r2SCAN+U gives BaV(PO4)2 (space group C2/m) a C11 of 103 GPa, a C12 of 54.2 GPa, a C13 of 23.5 GPa, a C22 of 209 GPa, a C23 of 56.8 GPa and a C33 of 119 GPa. DFT-r2SCAN predicts that Zn3Al6SiP4Se8 (space group I-4) has a ρ of 3.86 g/cm³, an energy above the convex hull of competing phases of 15 meV atom⁻¹ and an E_coh of 3.75 eV per atom. r2SCAN+rVV10 predicts that Rb2GeTeSe2 (space group C2/m) has a valence-band separation E_v1 − E_v2 of 0.19 eV. DFT-r2SCAN predicts that Ti6ZnSb (space group Pm-3) has a shear modulus G of 60.2 GPa, a Young's modulus of 154 GPa, a negative ratio of transverse to axial strain of 0.27, a ρ of 5.79 g/cm³, a bulk modulus of 113 GPa and a universal elastic anisotropy index of 0.09. DFT-r2SCAN predicts that Co2ZnGa (space group I4/mmm) has a L* (CIELAB colour) of 77, a colour parameter a* of -1, a b* of 5 and a CIELAB chroma C* of 5. r2SCAN+D3(BJ)-ATM predicts that a neutral S vacancy (site 2 of 5) in TaW3S5Se3 (space group Pm) (24-atom cell, from the pure elements) (remark: doubtful: it includes the strain energy of another functional's geometry) has an energy of formation of 3.8 eV. DFT-r2SCAN gives HfZr4Zn3 (space group P4/mmm) an imaginary part of the dielectric constant due to interband transitions at 3 eV of 16 and an imaginary part of the dielectric constant due to interband transitions at 5 eV of 8.7. DFT-r2SCAN predicts that Au2Cu2SnSb (space group I4mm) ((001)-plane biaxial strain: +2%) has an ε_zz (z normal to the (001) plane) of -2.225 %.